{"compound": "FeCo5Pd", "space_group": "R3m, No. 160", "system": "-0.8% uniaxial strain parallel to [11-20]", "method": "PBEsol", "calculated band gap [eV]": 0.00}
{"compound": "K3LuH2F4", "space_group": "C2/m, No. 12", "method": "PET-MAD-S 1.6 (machine-learned potential)", "remark": "without LO-TO splitting", "top optical phonon [cm⁻¹]": 1273}
{"compound": "Hf3C2F", "space_group": "P-3m1, No. 164", "system": "with the lattice vectors of Hf3C2N", "method": "HSE12s+SOC", "calculated band gap [eV]": 0.00}
{"compound": "Hf2Hg", "space_group": "P63/mmc", "method": "r²SCAN", "energy of formation [eV per atom]": -0.09}
{"compound": "SrCaNF", "space_group": "R3m", "system": "Li on Ca's site", "method": "DD-RSH-CAM", "remark": "further charges may be stable", "transition level above valence band (0/-1) [eV]": 1.38, "transition level below conduction band (0/-1) [eV]": 2.34}
{"compound": "MgCd2Zn2Se5", "space_group": "I-4m2, No. 119", "method": "PBEsol", "hole mass (harmonic mean over directions) [m_e]": 0.251, "shear modulus (Hill average) [GPa]": 19.11, "Young's modulus (Hill average) [GPa]": 51.43, "elastic constant C11 [GPa]": 86.74, "elastic constant C12 [GPa]": 30.82}
{"compound": "MnRu2Zn", "space_group": "P4/mmm, No. 123", "method": "r2SCAN + spin-orbit coupling", "orbital moments (spins along c, Mn) [μB]": 0.029}
{"compound": "cubic Laves phase CaAl2", "method": "r²SCAN", "cohesive energy [eV per atom]": 3.45}
{"compound": "Cu3N", "space_group": "Pm-3m", "system": "+2.25% biaxial strain in the (001) plane", "measured": "unstrained Cu3N (anti-ReO3, Pm-3m): optical gap 1.92 eV (UV-vis absorption)", "method": "HSE06", "calculated band gap [eV]": 1.09}
{"compound": "BaLaPt2Zn2", "space_group": "P-3m1, No. 164", "method": "r²SCAN", "absorption of a small sphere in water (400 to 700 nm) [μm²/μm³]": 24, "absorption of a small sphere in water (700 to 1350 nm) [μm²/μm³]": 5.5}
{"compound": "BaSrMnS3", "space_group": "Cmcm", "method": "r2SCAN+rVV10", "distance to the next valence band of its spin [eV]": 0.00}
{"compound": "VI2Br", "space_group": "Amm2, No. 38", "method": "r2SCAN+U+rVV10", "energy of formation [eV per atom]": -0.70}
{"compound": "FeB4", "space_group": "Pnnm, No. 58", "method": "HSE06", "density of states within about 0.4 eV of the Fermi level [states/eV per atom]": 0.200}
{"compound": "ZnInPS", "space_group": "R3m", "method": "GW (G0W0@r2SCAN)", "calculated band gap [eV]": 1.85}
{"compound": "Zr4Pt", "space_group": "I4/m, No. 87", "method": "r²SCAN", "plasma frequency [eV]": 3.90, "rms Fermi velocity [×10⁵ m/s]": 3.76, "resistivity times mean free path [×10⁻¹⁶ Ω m²]": 12.8, "lowest plasma frequency [eV]": 3.50, "highest plasma frequency [eV]": 4.58, "resistivity times mean free path along best axis [×10⁻¹⁶ Ω m²]": 9.21}
{"compound": "CeSi2P6", "space_group": "Cmc21, No. 36", "method": "r²SCAN", "energy above hull [meV/atom]": 0.0, "cohesive energy [eV/atom]": 4.27, "density [g/cm³]": 3.41}
{"compound": "LiSr2TcO6", "space_group": "P21/c, No. 14", "method": "r²SCAN", "electron density of states mass [m_e]": 2.2, "effective density of conduction states at 300 K [per cm³]": 8e+19, "distance to the next conduction band [eV]": 0.00, "hole mass [m_e]": 3.4, "hole density of states mass [m_e]": 12, "effective density of valence states at 300 K [per cm³]": 1e+21}
{"compound": "NaPaSe2S", "space_group": "Cmcm, No. 63", "method": "r2SCAN+rVV10", "mean Bader charge (Na) [e]": 0.88, "mean Bader charge (Pa) [e]": 2.23, "mean Bader charge (Se) [e]": -1.00, "mean Bader charge (S) [e]": -1.11}
{"compound": "AgCuHgSnTe4", "space_group": "I-4, No. 82", "system": "free holes", "method": "r2SCAN + spin-orbit coupling", "remark": "The undoped crystal's own electrons and holes change the coefficient by 10 μV/K or more up to 10²⁰ per cm³ at 300 K, up to 10²⁰ at 600 K and up to 10²⁰ at 900 K, and the second set's often at heavier doping and lower temperature too. Those values, of which some even have their sign reversed, hang on the overlap, and on giving electrons and holes the same relaxation time. r2SCAN can close a real gap. HSE06 gives these bands a gap of 0.11 eV", "highest power factor over relaxation time (300 K) [×10¹⁰ W/(m K² s)]": 4.6, "highest power factor over relaxation time (600 K) [×10¹⁰ W/(m K² s)]": 17, "highest power factor over relaxation time (900 K) [×10¹⁰ W/(m K² s)]": 33}
{"compound": "La6SnTe7", "space_group": "P21", "system": "(102) surface", "method": "r²SCAN", "remark": "on (102), next to La and Sn", "barrier to splitting adsorbed H2 in r2SCAN [eV]": 0.10, "transition-state energy for splitting H2 in r2SCAN [eV]": -0.10, "energy of H2's fragments side by side in r2SCAN [eV]": -0.60}
{"compound": "ZrTi2S", "space_group": "Cmcm", "method": "r²SCAN", "volume [Å³ per atom]": 16.4}
{"compound": "Rb5Cl2F3", "space_group": "C2/m", "method": "r2SCAN+rVV10", "energy above hull [meV/atom]": 25, "cohesive energy [eV/atom]": 3.58, "density [g/cm³]": 3.38}
{"compound": "MnNiGe", "space_group": "P-62m", "method": "r²SCAN", "mean interband ε2 from 800 to 2500 nm": 30}
{"compound": "MgP2O6", "space_group": "C2/c, No. 15", "system": "Sm-for-Mg substitution, 4e site at (0, 0.55, 0.25), most favorable growth conditions for the defect", "method": "r2SCAN with HSE06 band edges", "remark": "further charges may be stable", "formation energy with Fermi level at valence band top (charge +1) [eV]": -2.43}